At the HSE06 level, Ba₂OTe (101) (P4/nmm, no. 129) (Te termination above Ba, from the bulk band edges) shows a CBM depth below vacuum of 3.01 eV.
At the r2SCAN level, Mg₅Ag₅Ga₂ (C2/m, no. 12) shows an elastic stiffness constant C11 of 104 GPa, an elastic stiffness constant C12 of 75.0 GPa, an elastic stiffness constant C13 of 21.8 GPa, an elastic stiffness constant C22 of 72.1 GPa, an elastic stiffness constant C23 of 64.1 GPa and an elastic stiffness constant C33 of 117 GPa.
At the r2SCAN+U level, BaMgCoF₆ (111) (C2/c, no. 15) (F termination above Ba, from the bulk band edges) shows a CBM depth below vacuum of 1.73 eV.
At the r2SCAN+rVV10 level, KN₂SO₂F₅ (P2₁/m, no. 11) shows an energy above the hull (EAH) of 296 meV atom⁻¹, an atomization energy per atom of 3.46 eV/atom and a density of 2.70 g/cm3.
At the HSE06 + SOC level, electrons in SrZnF4 (I41/a) shows a thermoelectric power (TEP) at 600 K with doping of 1e+18 per cubic centimetre of -508 μV/K, a thermoelectric power (TEP) at 600 K with doping of 1e+19 per cubic centimetre of -311 μV/K and a thermoelectric power (TEP) at 600 K with doping of 1e+20 per cubic centimetre of -134 μV/K.
At the WC level, Mg6Ga2N (Fm-3m) shows a lowest optical phonon frequency at Γ (imaginary shown as negative) of 74.70 1/cm.
According to r2SCAN+rVV10, a-Sn₀.₇₆Ga₀.₂₄O₁.₈₈ (remark: a learned potential made the glass) has a high-frequency dielectric constant of 4.15 and an ε(0) of 14.8.
At the r2SCAN level, K₂Na₂Sm₄Nb₂O₁₃ (C2/c, no. 15) shows a formation energy of -3.10 eV/atom.
According to r2SCAN, Pt₂GaCrO₈ (Cmmm, no. 65) has an intensity reflection coefficient at 450 nm of 27 %, an intensity reflection coefficient at 550 nm of 23 %, an intensity reflection coefficient at 633 nm of 21 % and an intensity reflection coefficient at 650 nm of 21 %.
According to r2SCAN, MoPd₄Pt₅ (P4/mmm, no. 123) has a shortest Mo–Pt bond length of 2.73 Å, a minimum Pd–Pd interatomic distance of 2.76 Å and a minimum Pt–Pt interatomic distance of 2.76 Å.
According to HSE06 + SOC, electrons in La₅GaTe₈ (I4̄, no. 82) has a maximum S²σ/τ at 300 K of 7.8 ×10¹⁰ W/(m K² s), a maximum S²σ/τ at 600 K of 24 ×10¹⁰ W/(m K² s) and a maximum S²σ/τ at 900 K of 40 ×10¹⁰ W/(m K² s).
According to BLYP, BiCuOSe (P4/nmm) has an elastic stiffness c33 of 81.2 GPa, an elastic stiffness c44 of 2.3 GPa and an elastic stiffness c66 of 28.8 GPa.